Simulation summary

crystal; space group; functional; result
ScTiMn4; F-43m; PET-OMat-S (machine-learned potential); "conventional cell volume 318.0 Å³; number of formula units Z 4; volume per atom 13.25 Å³"
orthorhombic RbNa2Sn2Cl7; Imm2, orthorhombic; r²SCAN+rVV10; conventional cell volume (24 atoms) 674.6 Å³
CuSbTe2; Amm2; r²SCAN; conventional cell volume (8 atoms) 202.8 Å³
Mg2Pb2P3As; C2; SCAN0; "conventional cell volume 420.7 Å³; number of formula units Z 2"